Computed values

Within Meep, on PBEsol, AlWB (Cmcm) (gap: HSE06, wavelength: 365, period: 100, width: 30, height: 150) is found to have a wire-grid extinction ratio at 365 nm of 56.4 dB and a wire-grid transmittance at 365 nm of 58 %.
LaYO2 (R-3m) was studied in r2SCAN, where its lowest optical phonon at the zone centre (negative if imaginary) equals 97.10 cm⁻¹.
S-site F in marrite (PbAgAsS3) (4e (0.28, 0.05, 0.16)) was studied in r2SCAN with HSE06 band edges (remark: further charges may be stable), where its emission width at 300 K (hole capture at charge -1) equals 0.38 eV.
MoWTa2C4 (P3m1) (fixed Ta2WMoN4 cell) was studied in r2SCAN (remark: doubtful), where its resistivity at 300 K equals 75.8 μΩ cm.
Within r2SCAN, Zn4Se3S (P-43m) is found to have a highest polar longitudinal frequency of 305 cm-1.
Cu4ScMg (F-43m) was studied in r2SCAN+D3(BJ)-ATM+SOC, where its calculated band gap equals 0.00 eV.
The (010) surface of NiIrO4 (Cmmm) was studied in RPBE, where its adsorption energy of Cl by RPBE equals 0.92 eV.
Within PBEsol+DMFT, hexagonal Mn3Ge (uniaxial strain ∥ [0001]: +0.75%) is found to have a largest lasting moment of a d shell in the paramagnet of 3.123 μB and a largest instantaneous moment of a d shell of 3.396 μB.